According to HSE06, Nb vacancy in Nb2S9 [P-1] (site 2i at 0.41 0.4 0.36) (remark: further charges may be stable; From another starting structure this defect rearranged the whole cell, so a lower form exists, its energies are upper limits, and its levels may be wrong) has a (-/0) level relative to the valence band maximum of 0.62 eV, a (-/0) level's depth below the conduction band minimum of 1.43 eV, a (2-/-) level relative to the valence band maximum of 1.61 eV and a (2-/-) level's depth below the conduction band minimum of 0.43 eV.
At the HSE06 level, the N_C-N_C complex in diamond (carbon) shows a (0/+) level relative to the valence band maximum of 1.23 eV and a (0/+) level's depth below the conduction band minimum of 4.07 eV.
At the PBE0 level, the O_N-Ga_Al complex in w-aluminum nitride shows a (-/+) level relative to the valence band maximum of 4.94 eV.
At the r²SCAN with HSE06 band edges level, Ga on Al's site in Al2O3 [Pbcn] shows a (2-/0) level relative to the valence band maximum of 7.23 eV.
According to HSE06, the Co_Hg defect in Be1 Hg2 Te3 [Cmc21, No. 36] has a (-/0) level relative to the valence band maximum of 1.11 eV and a (-/0) level's depth below the conduction band minimum of 0.11 eV.
At the HSE06 level, the Va_As defect in ordered MgSiAs0.5P1.5 [C2, No. 5] shows a (2+/3+) level relative to the valence band maximum of 0.35 eV, a (2+/3+) level's depth below the conduction band minimum of 1.59 eV, a (+/2+) level relative to the valence band maximum of 0.41 eV, a (+/2+) level's depth below the conduction band minimum of 1.52 eV, a (0/+) level relative to the valence band maximum of 0.92 eV and a (0/+) level's depth below the conduction band minimum of 1.01 eV.
At the r²SCAN with HSE06 band edges level, the Na_i defect in Na1 P1 Zn1 [P4/nmm, No. 129] shows a (0/+) level relative to the valence band maximum of 1.75 eV and a (0/+) level's depth below the conduction band minimum of 0.02 eV.
At the r²SCAN+rVV10 with HSE06 band edges level, the Ta_Mo defect in molybdenum disulphide (MoS2) [P63/mmc, No. 194] (remark: further charges may be stable; The perfect crystal gains by a distortion that a defect or a carrier set off in another calculation, so it is probably unstable at 0 K, and these numbers are for the undistorted form) shows a (-/0) level relative to the valence band maximum of 0.46 eV and a (-/0) level's depth below the conduction band minimum of 1.29 eV.
According to HSE06, interstitial Li in Li4WO5 [P-1] (remark: further charges may be stable) has a (0/+) level relative to the valence band maximum of 4.28 eV and a (0/+) level's depth below the conduction band minimum of 0.78 eV.
At the HSE06 level, Li on Zn's site in BiZn2VO6 [P-1] (site 2i at 0.28 0.39 0.67) shows a (0/+) level relative to the valence band maximum of 0.76 eV, a (0/+) level's depth below the conduction band minimum of 3.29 eV, a (-/0) level relative to the valence band maximum of 0.84 eV and a (-/0) level's depth below the conduction band minimum of 3.21 eV.
At the DD-RSH-CAM level, the Va_S defect in copper(I) tetrathiomolybdate (Cu2MoS4) [P-42m, No. 111] shows a (0/+) level relative to the valence band maximum of 0.54 eV and a (0/+) level's depth below the conduction band minimum of 1.72 eV.
According to r²SCAN with HSE06 band edges, the Al_Hf defect in Ca1 Hf1 O7 Ti2 [P-1, No. 2] (Wyckoff position 2i (0.5, 0.76, 0.97)) has a (2+/3+) level relative to the valence band maximum of 1.03 eV, a (2+/3+) level's depth below the conduction band minimum of 3.60 eV, a (+/2+) level relative to the valence band maximum of 1.23 eV, a (+/2+) level's depth below the conduction band minimum of 3.40 eV, a (-/+) level relative to the valence band maximum of 1.35 eV and a (-/+) level's depth below the conduction band minimum of 3.28 eV.
At the DD-RSH-CAM level, the Va_P defect in ordered BeGe0.5Si0.5P2 [I-4, No. 82] shows a (0/+) level relative to the valence band maximum of 0.90 eV, a (0/+) level's depth below the conduction band minimum of 0.77 eV, a (-/0) level relative to the valence band maximum of 1.46 eV and a (-/0) level's depth below the conduction band minimum of 0.21 eV.
According to HSE06, the Fe_Ga-Be_Ga complex in wurtzite gallium nitride has a (0/+) level relative to the valence band maximum of 0.02 eV, a (0/+) level's depth below the conduction band minimum of 3.17 eV, a (-/0) level relative to the valence band maximum of 0.62 eV, a (-/0) level's depth below the conduction band minimum of 2.57 eV, a (2-/-) level relative to the valence band maximum of 3.18 eV and a (2-/-) level's depth below the conduction band minimum of 0.02 eV.
According to HSE06, the O_i defect in ordered Ba0.5Sr0.5O [R-3m, No. 166] has a (2-/0) level relative to the valence band maximum of 2.65 eV and a (2-/0) level's depth below the conduction band minimum of 1.35 eV.
At the HSE06 level, the Va_O defect in tantala (Ta2O5) [Cm, No. 8] (Wyckoff site 2a, x = 0.32, y = 0, z = 0.16) (remark: further charges may be stable) shows a (0/2+) level relative to the valence band maximum of 3.88 eV and a (0/2+) level's depth below the conduction band minimum of 0.76 eV.